Calculated properties

Task: estimate the r²SCAN result for the Mn 2p XPS peak of Mn$_{2}$Ge in P6$_{3}$/mmc (reference: ferromagnetic MnP, in space group 62).
Answer: electron binding energy with the Fermi level taken as zero 638.58 eV, core-level ΔE$_{b}$ -0.12 eV, initial-state contribution to the core-level shift -0.43 eV and relaxation contribution to the binding energy shift 0.31 eV